Crystal, Symmetry, Method, Calculated band gap [eV]
ScAlN2, R-3m, GW (G₀W₀@PBE), 1.9
GaIrS3, Cmc21, HSE06, 2.4